Simulation summary

When Ni$_{2}$Ta$_{2}$BP in #11 is calculated with DFT (PBE), the unit-cell volume (12 atoms) is 144.6 Å³.
We ran DFT (PBEsol) on SnSrF$_{6}$ in #148 and found that its unit cell volume (hexagonal axes, 24 atoms) is 488.3 Å³.
We ran r2SCAN meta-GGA on Mo$_{3}$Nb$_{4}$Ti in #47 and found that its unit cell volume (8 atoms) is 134.8 Å³.
When InFe$_{2}$S$_{2}$ in #139 is calculated with PET-OMat-S (machine-learned potential), the unit-cell volume (Z = 2) is 179.3 Å³.
When Mg$_{8}$Ge$_{8}$As$_{12}$P$_{3}$N in #5 is calculated with r²SCANh, the volume of the unit cell is 1464 Å³ and the number of atoms in the cell is 64.
We ran PET-OMat-S (machine-learned potential) on Ni$_{2}$RhW in #139 and found that its unit cell volume is 102.5 Å³ and its number of formula units Z is 2.
We ran DFT (PBEsol) on Ga$_{12}$Mo in #204 and found that its cell volume is 432.1 Å³, its number of atoms in the cell is 26 and its volume per atom is 16.62 Å³.
When SnAgBaLiS$_{4}$ in #82 is calculated with r²SCAN+rVV10, the unit cell volume (Z = 2) is 384.2 Å³ and the volume per atom is 24.01 Å³.
We ran r2SCAN meta-GGA on CaTiTeO6 in P312 and found that its cell volume V is 115.5 Å³ and its number of formula units Z is 1.
When BiInCsH in #156 is calculated with r2SCAN meta-GGA, the unit cell volume is 134.8 Å³ and the number of formula units Z is 1.
We ran HSE06 hybrid DFT on SrPo in Fm-3m and found that its cell volume V (8 atoms) is 320.8 Å³ and its volume per atom is 40.10 Å³.
We ran r2SCAN meta-GGA on BiLi$_{2}$IO$_{5}$ in #1 and found that its conventional cell volume is 952.6 Å³, its number of atoms in the cell is 72 and its volume per atom is 13.23 Å³.
When MoWSe$_{6}$ in #38 is calculated with PET-MAD-S 1.6 (machine-learned potential) (remark: doubtful: it relaxed to a cell whose proportions differ from the given one's by over 8%), the unit cell volume is 469.5 Å³, the number of formula units Z is 2 and the volume per atom is 29.34 Å³.
When HgCd$_{2}$S$_{2}$Te in #119 is calculated with PET-OMat-S (machine-learned potential), the unit cell volume is 355.4 Å³, the number of formula units Z is 2 and the volume per atom is 29.61 Å³.
We ran DFT (PBEsol) on Rh$_{2}$Pb$_{2}$O$_{5}$ in #123 and found that its volume of the conventional unit cell is 121.2 Å³, its number of formula units Z is 1 and its volume per atom is 13.46 Å³.
When Sn$_{3}$Ag$_{2}$Au$_{3}$Pd$_{4}$ in #164 is calculated with PET-OMat-S (machine-learned potential), the unit cell volume (12 atoms) is 217.2 Å³.
When Ag$_{4}$Pt$_{5}$ in #139 is calculated with EAM (force field), the cell volume is 275.0 Å³ and the number of atoms in the cell is 18.
When Pb2TaSnO6 in P4/mmm is calculated with SevenNet-l3i5 (machine-learned potential), the cell volume V (Z = 1) is 142.7 Å³.
When eta carbide (Fe$_{2}$C) is calculated with DFT (PBEsol), the unit cell volume (6 atoms) is 55.38 Å³.
We ran r²SCAN0 on rock-salt magnesium sulfide and found that its cell volume V (8 atoms) is 139.7 Å³.
We ran r2SCAN meta-GGA on cubic chromium nitride and found that its unit cell volume (8 atoms) is 71.04 Å³ and its volume per atom is 8.880 Å³.
When In$_{2}$Sc$_{2}$YN$_{5}$ in #44 is calculated with DFT (PBE), the unit-cell volume is 256.4 Å³, the number of formula units Z is 2 and the volume per atom is 12.82 Å³.
When ZnIr$_{2}$Ti$_{3}$ in #123 is calculated with r2SCAN meta-GGA, the cell volume V (Z = 1) is 90.00 Å³.
We ran MACE-MPA-0 (machine-learned potential) on ordered InSn$_{0.5}$Ge$_{0.5}$S$_{2}$ in #10 and found that its cell volume (8 atoms) is 183.7 Å³.